DFT results

We ran r2SCAN+U on Ni(SeO3)2 in P21/c and found that its field gradient Vzz (Ni) is -1.19 ×10²¹ V/m², its field gradient's asymmetry (Ni) is 0.96, its quadrupole coupling size (Ni) is 4.66 MHz, its highest NQR line (Ni) is 2.66 MHz, its field gradient Vzz (Se) is -34.9 ×10²¹ V/m² and its field gradient's asymmetry (Se) is 0.09.

When RuV₂B₂ in Cmmm, #65 is calculated with r2SCAN meta-GGA, the field gradient Vzz (V) is 0.75 ×10²¹ V/m², the field gradient's asymmetry (V) is 0.48, the quadrupole coupling size (V) is 0.947 MHz, the highest NQR line (V) is 0.198 MHz, the field gradient Vzz (Ru) is -2.90 ×10²¹ V/m² and the field gradient's asymmetry (Ru) is 0.88.